Computed values

CaSn₄Te₅ (Immm, no. 71)
functional: r2SCAN with spin–orbit coupling
remark: The undoped crystal's own electrons and holes change the coefficient by 10 μV/K or more up to 10¹⁸ per cm³ at 600 K and up to 10¹⁹ at 900 K, and the second set's often at heavier doping and lower temperature too. Those values hang on the gap, and on giving electrons and holes the same relaxation time. r2SCAN usually makes a gap too narrow. HSE06 gives these bands a gap of 0.40 eV
ratio of electrical conductivity to relaxation time at 300 K without doping: 0.0054 ×10¹⁸ per Ω m s
ratio of electrical conductivity to relaxation time at 600 K without doping: 0.24 ×10¹⁸ per Ω m s
ratio of electrical conductivity to relaxation time at 900 K without doping: 1.3 ×10¹⁸ per Ω m s

TiFeCoGa (F-43m)
functional: r2SCAN with spin–orbit coupling
remark: The undoped crystal's own electrons and holes change the coefficient by 10 μV/K or more up to 10¹⁹ per cm³ at 300 K, up to 10²⁰ at 600 K and up to 10²⁰ at 900 K, and the second set's often at heavier doping and lower temperature too. Those values hang on the gap, and on giving electrons and holes the same relaxation time. HSE06 gives these bands a gap of 1.01 eV
ratio of electrical conductivity to relaxation time at 300 K without doping: 1.7 ×10¹⁸ per Ω m s
ratio of electrical conductivity to relaxation time at 600 K without doping: 8.4 ×10¹⁸ per Ω m s
ratio of electrical conductivity to relaxation time at 900 K without doping: 17 ×10¹⁸ per Ω m s

BiI₃ (P-31m, no. 162)
functional: HSE06 with spin–orbit coupling
ratio of a-axis electrical conductivity to relaxation time at 900 K without doping: 0.00056 ×10¹⁸ per Ω m s
c-axis electrical conductivity per relaxation time σ/τ of the undoped material at 900 K: 0.00031 ×10¹⁸ per Ω m s

NbIrSi (Pnma, no. 62)
functional: r2SCAN with spin–orbit coupling
remark: The undoped crystal's own electrons and holes change the coefficient by 10 μV/K or more up to 10²¹ per cm³ at 300 K, up to 10²¹ at 600 K and up to 10²¹ at 900 K, and the second set's often at heavier doping and lower temperature too. Those values, of which some even have their sign reversed, hang on the overlap, and on giving electrons and holes the same relaxation time. HSE06 gives these bands no gap
ratio of electrical conductivity to relaxation time at 300 K without doping: 59 ×10¹⁸ per Ω m s
ratio of electrical conductivity to relaxation time at 600 K without doping: 59 ×10¹⁸ per Ω m s
ratio of electrical conductivity to relaxation time at 900 K without doping: 61 ×10¹⁸ per Ω m s

6H-ZnSe (P63mc)
functional: r2SCAN with spin–orbit coupling
ratio of electrical conductivity to relaxation time at 900 K without doping: 7.8e-05 ×10¹⁸ per Ω m s

ordered In₀.₅Ga₀.₅S (I4/mcm, no. 140)
functional: HSE06 with spin–orbit coupling
ratio of electrical conductivity to relaxation time at 300 K without doping: 1.4 ×10¹⁸ per Ω m s
ratio of electrical conductivity to relaxation time at 600 K without doping: 4.1 ×10¹⁸ per Ω m s
ratio of electrical conductivity to relaxation time at 900 K without doping: 7.8 ×10¹⁸ per Ω m s

Bi₂GeSe₄ (R3m, no. 160)
functional: r2SCAN with spin–orbit coupling
remark: The undoped crystal's own electrons and holes change the coefficient by 10 μV/K or more up to 10¹⁹ per cm³ at 300 K, up to 10²⁰ at 600 K and up to 10²⁰ at 900 K, and the second set's often at heavier doping and lower temperature too. Those values, of which some even have their sign reversed, hang on the overlap, and on giving electrons and holes the same relaxation time. r2SCAN can close a real gap. HSE06 gives these bands a gap of 0.03 eV
ratio of electrical conductivity to relaxation time at 300 K without doping: 2.2 ×10¹⁸ per Ω m s
ratio of electrical conductivity to relaxation time at 600 K without doping: 5.0 ×10¹⁸ per Ω m s
ratio of electrical conductivity to relaxation time at 900 K without doping: 8.1 ×10¹⁸ per Ω m s

B2 RhAl
functional: r2SCAN with spin–orbit coupling
remark: The undoped crystal's own electrons and holes change the coefficient by 10 μV/K or more up to 10²¹ per cm³ at 300 K, up to 10²¹ at 600 K and up to 10²¹ at 900 K, and the second set's often at heavier doping and lower temperature too. Those values, of which some even have their sign reversed, hang on the overlap, and on giving electrons and holes the same relaxation time. HSE06 gives these bands no gap
ratio of electrical conductivity to relaxation time at 300 K without doping: 500 ×10¹⁸ per Ω m s
ratio of electrical conductivity to relaxation time at 600 K without doping: 500 ×10¹⁸ per Ω m s
ratio of electrical conductivity to relaxation time at 900 K without doping: 500 ×10¹⁸ per Ω m s

rock-salt SnS (Fm-3m, no. 225)
functional: r2SCAN with spin–orbit coupling
remark: The undoped crystal's own electrons and holes change the coefficient by 10 μV/K or more up to 10¹⁹ per cm³ at 300 K, up to 10²⁰ at 600 K and up to 10²⁰ at 900 K, and the second set's often at heavier doping and lower temperature too. Those values, of which some even have their sign reversed, hang on the gap, and on giving electrons and holes the same relaxation time. r2SCAN usually makes a gap too narrow. HSE06 gives these bands a gap of 0.15 eV
ratio of electrical conductivity to relaxation time at 300 K without doping: 0.78 ×10¹⁸ per Ω m s
ratio of electrical conductivity to relaxation time at 600 K without doping: 6.0 ×10¹⁸ per Ω m s
ratio of electrical conductivity to relaxation time at 900 K without doping: 14 ×10¹⁸ per Ω m s

rock-salt PbSe
functional: r2SCAN with spin–orbit coupling
remark: The undoped crystal's own electrons and holes change the coefficient by 10 μV/K or more up to 10¹⁸ per cm³ at 300 K, up to 10¹⁹ at 600 K and up to 10²⁰ at 900 K, and the second set's often at heavier doping and lower temperature too. Those values hang on the gap, and on giving electrons and holes the same relaxation time. r2SCAN usually makes a gap too narrow. HSE06 gives these bands a gap of 0.14 eV
ratio of electrical conductivity to relaxation time at 300 K without doping: 0.31 ×10¹⁸ per Ω m s
ratio of electrical conductivity to relaxation time at 600 K without doping: 1.4 ×10¹⁸ per Ω m s
ratio of electrical conductivity to relaxation time at 900 K without doping: 3.7 ×10¹⁸ per Ω m s

MgSnAsP (Cc, no. 9)
functional: HSE06 with spin–orbit coupling
intrinsic conductivity normalised by the scattering time τ along the axis of highest σ at 900 K: 0.00013 ×10¹⁸ per Ω m s
σ_2/τ (undoped, 900 K): 0.00011 ×10¹⁸ per Ω m s
smallest eigenvalue of the σ/τ tensor at zero doping and 900 K: 0.00010 ×10¹⁸ per Ω m s

Ag₄HfTe₄ (I-42m, no. 121)
functional: r2SCAN with spin–orbit coupling
ratio of electrical conductivity to relaxation time at 900 K without doping: 0.00017 ×10¹⁸ per Ω m s

ThGa₂ (I4₁/amd, no. 141)
functional: r2SCAN with spin–orbit coupling
remark: The undoped crystal's own electrons and holes change the coefficient by 10 μV/K or more up to 10²⁰ per cm³ at 300 K, up to 10²⁰ at 600 K and up to 10²¹ at 900 K, and the second set's often at heavier doping and lower temperature too. Those values hang on the overlap, and on giving electrons and holes the same relaxation time. r2SCAN can close a real gap. HSE06 gives these bands no gap
ratio of a-axis electrical conductivity to relaxation time at 300 K without doping: 30 ×10¹⁸ per Ω m s
ratio of a-axis electrical conductivity to relaxation time at 600 K without doping: 60 ×10¹⁸ per Ω m s
ratio of a-axis electrical conductivity to relaxation time at 900 K without doping: 90 ×10¹⁸ per Ω m s
c-axis electrical conductivity per relaxation time σ/τ of the undoped material at 300 K: 26 ×10¹⁸ per Ω m s
c-axis electrical conductivity per relaxation time σ/τ of the undoped material at 600 K: 49 ×10¹⁸ per Ω m s
c-axis electrical conductivity per relaxation time σ/τ of the undoped material at 900 K: 73 ×10¹⁸ per Ω m s

ZnTe (P6₄22, no. 181)
functional: r2SCAN with spin–orbit coupling
remark: The undoped crystal's own electrons and holes change the coefficient by 10 μV/K or more up to 10¹⁸ per cm³ at 900 K, and the second set's often at heavier doping and lower temperature too. Those values hang on the gap, and on giving electrons and holes the same relaxation time. r2SCAN usually makes a gap too narrow. HSE06 gives these bands a gap of 1.28 eV
ratio of a-axis electrical conductivity to relaxation time at 600 K without doping: 0.00035 ×10¹⁸ per Ω m s
ratio of a-axis electrical conductivity to relaxation time at 900 K without doping: 0.014 ×10¹⁸ per Ω m s
c-axis electrical conductivity per relaxation time σ/τ of the undoped material at 600 K: 0.0014 ×10¹⁸ per Ω m s
c-axis electrical conductivity per relaxation time σ/τ of the undoped material at 900 K: 0.051 ×10¹⁸ per Ω m s

Ba₃SnO (Imma, no. 74)
functional: r2SCAN with spin–orbit coupling
remark: The undoped crystal's own electrons and holes change the coefficient by 10 μV/K or more up to 10¹⁹ per cm³ at 300 K, up to 10²⁰ at 600 K and up to 10²⁰ at 900 K, and the second set's often at heavier doping and lower temperature too. Those values hang on the gap, and on giving electrons and holes the same relaxation time. r2SCAN can close a real gap
ratio of electrical conductivity to relaxation time at 300 K without doping: 1.8 ×10¹⁸ per Ω m s
ratio of electrical conductivity to relaxation time at 600 K without doping: 4.6 ×10¹⁸ per Ω m s
ratio of electrical conductivity to relaxation time at 900 K without doping: 7.8 ×10¹⁸ per Ω m s

Ag₂GeP₂ (I-42d, no. 122)
functional: r2SCAN with spin–orbit coupling
remark: The undoped crystal's own electrons and holes change the coefficient by 10 μV/K or more up to 10¹⁹ per cm³ at 300 K, up to 10¹⁹ at 600 K and up to 10²⁰ at 900 K, and the second set's often at heavier doping and lower temperature too. Those values, of which some even have their sign reversed, hang on the overlap, and on giving electrons and holes the same relaxation time. r2SCAN can close a real gap. HSE06 gives these bands a gap of 0.19 eV
ratio of electrical conductivity to relaxation time at 300 K without doping: 1.6 ×10¹⁸ per Ω m s
ratio of electrical conductivity to relaxation time at 600 K without doping: 2.9 ×10¹⁸ per Ω m s
ratio of electrical conductivity to relaxation time at 900 K without doping: 4.5 ×10¹⁸ per Ω m s